First-principles data

1. NaLiCdSiSe4 (Pc): r2SCAN+rVV10 volume of the conventional unit cell 408.8 Å³, number of atoms in the cell 16
2. Y2Ni6B (Fm-3m): DFT-PBEsol cell volume V 460.8 Å³, number of atoms in the cell 36